First-principles data

Compound  Symmetry  Functional  Result
Fe9Co7  Pm-3m  DFT (r2SCAN)  phonon entropy Sph(50 K) 10 J/(mol K); phonon entropy Sph(100 K) 77 J/(mol K); phonon entropy Sph(200 K) 248 J/(mol K); phonon entropy Sph(298 K) 384 J/(mol K); phonon entropy Sph(600 K) 646 J/(mol K); phonon entropy Sph(1000 K) 846 J/(mol K)
Sr3Sn4  Cmcm  DFT (r2SCAN)  E_hull 57 meV per atom; atomisation energy per atom 3.29 eV per atom; total DOS at the Fermi energy 0.43 per eV per atom; bare electronic specific heat coefficient γ 7.07 mJ/(mol K²); density ρ 5.26 g/cm3; ΔEf with SOC -0.659 eV per atom